| formula | space group | system | functional | result |
|---|---|---|---|---|
| Fe<sub>2</sub>TlKBr<sub>8</sub> | P-1 | - | HSE06 hybrid DFT | calculated energy band gap 2.95 eV |
| Cd(H<sub>2</sub>PO<sub>3</sub>)<sub>2</sub>·H<sub>2</sub>O (20-1) | P-1 | O (out of HO) termination above H (out of HO) and CdH<sub>2</sub>PO<sub>3</sub> | r²SCAN+rVV10 | surface energy 0.51 J/m^2 |
| Ca2Cu2Ga | Immm | - | r2SCAN meta-GGA | average vacancy-set energy 1.20 eV |
| SrPt3P | I4mm | - | HSE06 hybrid DFT | density of states N(E) averaged over approximately E<sub>F</sub> ± 0.2 eV 0.596 states/eV per atom |